DFT results

Mg<sub>2</sub>HgSeTe<sub>2</sub> (space group I-4m2, tetragonal); DFT-PBEsol; unit cell volume: 374.1 Å³; number of formula units Z: 2
PtIn3 (space group Immm); DFT (r2SCAN); unit cell volume: 377.4 Å³; number of atoms in the cell: 16
K<sub>3</sub>CuF<sub>7</sub> (space group P4/mbm, tetragonal); DFT (r2SCAN); volume of the unit cell: 330.2 Å³; number of atoms in the cell: 22
cubic GaAs; MACE-MPA-0+D3(BJ) (machine-learned potential); volume of the unit cell (8 atoms): 182.7 Å³
PbCO<sub>2</sub>Cl (space group C2/m, monoclinic); DFT-PBEsol; cell volume (Z = 4): 321.5 Å³
CaSiTeO6 (space group P-6c2); AM05; unit cell volume (Z = 2): 216.3 Å³
SrFe<sub>2</sub>(SeO<sub>3</sub>)<sub>4</sub> (space group P2/m, monoclinic); r2SCAN+U; volume of the conventional unit cell: 275.9 Å³; number of atoms in the cell: 19
CuMo<sub>8</sub> (space group I4/mmm, tetragonal); PET-OMat-S (machine-learned potential); cell volume (18 atoms): 278.0 Å³